Simulation summary

* Ta2AlC MAX phase in P6_3/mmc, No. 194: r²SCAN combined compliance S11 + S12 (0 K) 2.60 1/TPa, elastic compliance S13 at 0 K -0.99 1/TPa, elastic compliance S33 at 0 K 3.66 1/TPa
* kesterite-type Ag2ZnGeS4: r²SCAN combined compliance S11 + S12 (0 K) 17.4 1/TPa, elastic compliance S13 at 0 K -13.1 1/TPa, elastic compliance S33 at 0 K 33.0 1/TPa